We ran DFT-r2SCAN on AlB2N3 (Imm2) and found that its conventional cell volume (12 atoms) is 87.18 Å³. We ran r²SCAN+rVV10 on Cs2Cd6S7 (P42nm) and found that its cell volume V is 805.8 Å³ and its number of atoms in the cell is 30. When the magnesium tantalum oxide MgTa2O6 (Imm2) is calculated with DFT-PBEsol, the unit cell volume (Z = 2) is 217.1 Å³. When the aluminum indium arsenide AlIn3As4 (P-43m) is calculated with PET-OMat-S (machine-learned potential), the unit-cell volume is 223.7 Å³ and the number of atoms in the cell is 8. When the hafnium titanium boride HfTiB4 (P6/mmm) is calculated with DFT-r2SCAN, the cell volume V (6 atoms) is 55.20 Å³. When Co2GeSi (P21) is calculated with CHGNet 0.3.0 (machine-learned potential), the volume of the unit cell is 93.08 Å³, the number of formula units Z is 2 and the volume per atom is 11.63 Å³. We ran SevenNet-l3i5 (machine-learned potential) on Ta2NbPSe10 (Pmm2) and found that its cell volume V is 370.9 Å³ and its number of formula units Z is 1. We ran DFT (LDA) on In2PSb (P-4m2) and found that its volume of the conventional unit cell is 116.4 Å³ and its number of atoms in the cell is 4. We ran PET-MAD-S 1.6 (machine-learned potential) on SnSi3 (P3m1) and found that its volume of the unit cell is 94.26 Å³ and its number of atoms in the cell is 4. When NaMgAs (P4/nmm) is calculated with r²SCAN+rVV10, the volume of the unit cell is 135.7 Å³, the number of formula units Z is 2 and the volume per atom is 22.62 Å³. We ran r²SCAN+rVV10 on the strontium tin arsenide Sr5Sn2As6 (Pbam) and found that its unit cell volume (Z = 2) is 748.5 Å³ and its volume per atom is 28.79 Å³. When the magnesium cadmium zinc selenide Mg2CdZn2Se5 (C2) is calculated with r²SCAN+rVV10, the conventional cell volume (20 atoms) is 499.2 Å³.